NaBa3SbO6 (R-3c) was studied in r²SCAN, where its energy above the convex hull equals 0.0 meV/atom, its cohesive energy of the solid equals 4.96 eV atom⁻¹, its density equals 5.94 g/cc and its heat of formation with spin-orbit effects included equals -2.518 eV atom⁻¹.